Simulation summary

- Zr3TiSe8 (Pmm2), sheet, 1 layer: PET-OMat-S+D3(BJ) (machine-learned potential) cleavage energy Ecl 0.4 J m⁻²
- GaAgLiF6 (C2/c, no. 15): r2SCAN volumetric mass density 4.70 g/cm^3, decomposition energy (negative if stable) 19 meV atom⁻¹, E_coh 3.83 eV atom⁻¹